DFT results

At the r2SCAN+rVV10 level, hexagonal Ni$_2$AsSe$_2$ in P6$_3$/mmc shows a single-layer strain on separation from the parent crystal of -0.8 %, a centre-to-centre layer separation in the crystal of 7.45 Å and a distance of closest approach between atoms of different layers of 3.38 Å.
According to r²SCAN, Sn-119 Moessbauer spectrometry of hexagonal Sn$_2$Zn$_3$CuPt in P6$_3$/mmc has an isomer shift at Sn nuclei (CaSnO$_3$ or SnO$_2$ standard) of 1.83 mm/s, a ΔE$_Q$(Sn) of -0.26 mm/s, a V$_{zz}$ at the Sn nucleus of 3.15 ×10²¹ V/m² and an asymmetry parameter η of the Sn EFG tensor of 0.00.
At the r2SCAN+rVV10 level, orthorhombic HgLiCl$_3$ in Cmc2$_1$ shows a V$_{zz}$ at the Li nucleus of 0.092 ×10²¹ V/m², a Li NQCC (absolute value) of 0.089 MHz and a maximum lithium nuclear quadrupole resonance (NQR) frequency of 0.045 MHz.
At the r2SCAN with HSE06 band edges level, Te on Sb's site in AgNiSbS3 in P212121 (in the growth that favours it most) shows a formation energy for E$_F$ in the middle of the band gap of 1.32 eV.